DFT results

| compound | method | remark | result |
|---|---|---|---|
| I-42d CuGaSe2(103) on I-42d AgGaS2(103), fit 2 | HSE06 | not checked against measurements | valence offset (film less substrate) 0.80 eV; conduction offset (film less substrate) -0.10 eV |
| P21/m HfS3(001) on Ia-3 In2O3(110) | r²SCAN+rVV10 with HSE06 band edges | - | valence offset (film less substrate) -0.223 eV; conduction offset (film less substrate) -0.888 eV |
| rhombohedral Ca2AsI(0001)/tetragonal ThCl4(100) junction | r²SCAN+rVV10 with HSE06 band edges | - | valence offset (film less substrate) 3.64 eV; conduction offset (film less substrate) 0.66 eV |
| C2/m Ga2O3(100) on P42/mnm ZnF2(101) | r²SCAN+rVV10 with HSE06 band edges | - | valence offset (film less substrate) 1.55 eV; conduction offset (film less substrate) -0.43 eV |
| I4/mmm RbAgO(110) on Fm-3m CaF2(110) | r²SCAN+rVV10 with HSE06 band edges | - | valence offset (film less substrate) 3.66 eV; conduction offset (film less substrate) -2.95 eV |
| I-42d CuPN2(101) on P4/nmm LaSF(001) | r²SCAN+rVV10 with HSE06 band edges | - | valence offset (film less substrate) 0.46 eV; conduction offset (film less substrate) 1.39 eV |
| orthorhombic Si2N2O(010)/rhombohedral TlSbTe2(10-14) junction | r²SCAN+rVV10 with HSE06 band edges | - | valence offset (film less substrate) -2.00 eV; conduction offset (film less substrate) 4.53 eV |
| F-43m ZnTe(110) on Pm-3m Na3OCl(110) | r²SCAN+rVV10 with HSE06 band edges | - | valence offset (film less substrate) 2.00 eV; conduction offset (film less substrate) 0.37 eV |
| cubic AlAs(111)A/rhombohedral Sb2TeSe2(0001) junction | r²SCAN+rVV10 with HSE06 band edges | - | valence offset (film less substrate) -0.98 eV |
| R-3c Al2O3(0001) on R-3m KHoS2(0001) | r²SCAN+rVV10 with HSE06 band edges | 4f levels left out | valence offset (film less substrate) -1.36 eV; conduction offset (film less substrate) 3.66 eV |
| trigonal BaSb2O6(10-11)/cubic SrO(100) junction | r²SCAN+rVV10 with HSE06 band edges | - | valence offset (film less substrate) -1.42 eV; conduction offset (film less substrate) -1.33 eV |
| SnSe(100) (Pnma)/rhombohedral KPrS2(10-14) junction, fit 2 | r²SCAN+rVV10 with HSE06 band edges | 4f levels left out | valence offset (film less substrate) 1.22 eV; conduction offset (film less substrate) -0.874 eV |
| rhombohedral CuAlO2(01-12)/tetragonal InGaSb2(100) [zincblende (110)] junction | r²SCAN+rVV10 with HSE06 band edges | - | valence offset (film less substrate) -1.64 eV; conduction offset (film less substrate) 1.74 eV |
| I-42d ZnSnSb2(100) on F-43m AgI(100), fit 2 | r²SCAN+rVV10 | not checked against measurements | valence offset (film less substrate) 1.35 eV |
| trigonal MgO2H2(0001)/cubic Rb2Te(111) junction | r²SCAN+rVV10 with HSE06 band edges | - | valence offset (film less substrate) -2.15 eV; conduction offset (film less substrate) 1.87 eV |
| cubic CdS(100)/tetragonal AlInAs2(001) [zincblende (100)] junction, fit 4 | r²SCAN+rVV10 with HSE06 band edges | not checked against measurements | valence offset (film less substrate) -1.02 eV; conduction offset (film less substrate) -0.31 eV |
| trigonal MgO2H2(0001)/tetragonal BaTiO3(110) junction | r²SCAN+rVV10 with HSE06 band edges | - | valence offset (film less substrate) -0.0702 eV; conduction offset (film less substrate) 3.19 eV |
| P63/mmc LiO(10-10) on R-3m MgCN2(01-12) | r²SCAN+rVV10 with HSE06 band edges | - | valence offset (film less substrate) -0.20 eV; conduction offset (film less substrate) -0.86 eV |
| rhombohedral NaHoS2(10-14)/cubic PtP2(110) junction, fit 2 | r²SCAN+rVV10 with HSE06 band edges | 4f levels left out | valence offset (film less substrate) -1.30 eV; conduction offset (film less substrate) 0.0547 eV |
| cubic CoAl2O4(100)/tetragonal Ba2SnO4(001) junction | r²SCAN+rVV10 with HSE06 band edges | - | valence offset (film less substrate) -1.03 eV; conduction offset (film less substrate) -0.37 eV |
| tetragonal Bi2O2Te(103)/cubic AlAs(110) junction | r²SCAN+rVV10 with HSE06 band edges | - | valence offset (film less substrate) 0.398 eV; conduction offset (film less substrate) -1.38 eV |
| orthorhombic BaZnF4(010)/monoclinic SrBiO3(010) junction | r²SCAN+rVV10 with HSE06 band edges | - | valence offset (film less substrate) -3.82 eV; conduction offset (film less substrate) 2.26 eV |
| SiC(110) (F-43m)/trigonal CaMg2N2(0001) junction | r²SCAN+rVV10 with HSE06 band edges | - | valence offset (film less substrate) 0.145 eV; conduction offset (film less substrate) -0.938 eV |
| tetragonal InGaAs2(100) [zincblende (110)]/cubic SrSe(100) junction | r²SCAN+rVV10 with HSE06 band edges | - | valence offset (film less substrate) 1.10 eV; conduction offset (film less substrate) -1.28 eV |